First-principles data

formula & space group & case & functional & remark & result \\
\hline
LaIrSi & P213 & dilute As solute & r²SCAN & it replaces Si & solution enthalpy at the solid solubility limit 1.15 eV; volume change 0.3 Å³ per solute atom \\
BiLa$_2$O$_2$ & I4/mmm & sulfur dissolved at low concentration & r²SCAN & it replaces Bi & solution enthalpy at the solid solubility limit 1.38 eV; volume change -8.4 Å³ per solute atom \\
C15 Co$_2$Ti & - & tin dissolved at low concentration & r²SCAN & it replaces Ti & solution enthalpy at the solid solubility limit 0.41 eV; volume change 3.4 Å³ per solute atom \\
eta-Fe$_3$Mo$_3$N & Fd$\bar{3}$m & silicon dissolved at low concentration & r²SCAN & it replaces Fe & solution enthalpy at the solid solubility limit -0.21 eV; volume change -1.7 Å³ per solute atom \\
Ir$_2$Si & Pnma & dilute B$_{Si}$ defect & r²SCAN & - & solution enthalpy at the solid solubility limit 0.88 eV; volume change -4.6 Å³ per solute atom \\
Sn$_3$Ga$_4$Sr$_{11}$ & Fm$\bar{3}$m & silicon dissolved at low concentration & r²SCAN & it replaces Sr & solution enthalpy at the solid solubility limit -0.29 eV; volume change -55.8 Å³ per solute atom \\
Al$_3$FeSi$_2$ & Pbcn & antimony dissolved at low concentration & r²SCAN & it replaces Si & solution enthalpy at the solid solubility limit 1.40 eV; volume change 10.9 Å³ per solute atom \\
Ir$_3$Fe & Pm$\bar{3}$m & molybdenum dissolved at low concentration & r²SCAN & it replaces Fe & solution enthalpy at the solid solubility limit -0.31 eV; volume change 3.2 Å³ per solute atom; μ$_{solute}$ 0.1 μ_B \\